DFT results

Compound, Space group, Theory, Result
cubic SrZrO₃, -, DFT-r2SCAN, avg. Bader vol. (Sr) 17.6 Å³; avg. Bader vol. (Zr) 9.6 Å³; avg. Bader vol. (O) 14.7 Å³
MnGaRhO6, P42nm, r2SCAN+U, avg. Bader vol. (Mn) 6.7 Å³; avg. Bader vol. (Ga) 6.7 Å³; avg. Bader vol. (Rh) 10.2 Å³; avg. Bader vol. (O) 10.9 Å³
KBiMn₂Cl₈, "P1̄, triclinic", r2SCAN+U+rVV10, avg. Bader vol. (K) 20.5 Å³; avg. Bader vol. (Bi) 20.4 Å³; avg. Bader vol. (Mn) 12.7 Å³; avg. Bader vol. (Cl) 31.9 Å³
Ca₃Rh₆P₅, "Pmmn, orthorhombic", DFT-r2SCAN, avg. Bader vol. (Ca) 12.4 Å³; avg. Bader vol. (Rh) 17.4 Å³; avg. Bader vol. (P) 17.3 Å³
Ba₃Pd₄In₂, "C2/m, monoclinic", DFT-r2SCAN, avg. Bader vol. (Ba) 28.9 Å³; avg. Bader vol. (Pd) 26.6 Å³; avg. Bader vol. (In) 26.8 Å³
Mg3Bi, P63/mmc, DFT-r2SCAN, avg. Bader vol. (Mg) 14.3 Å³; avg. Bader vol. (Bi) 53.5 Å³
La₂Al₃Si₄, "Cmce, orthorhombic", DFT-r2SCAN, avg. Bader vol. (La) 21.2 Å³; avg. Bader vol. (Al) 9.4 Å³; avg. Bader vol. (Si) 26.9 Å³
YZnGa, "Imm2, orthorhombic", DFT-r2SCAN, avg. Bader vol. (Y) 16.4 Å³; avg. Bader vol. (Zn) 20.5 Å³; avg. Bader vol. (Ga) 23.3 Å³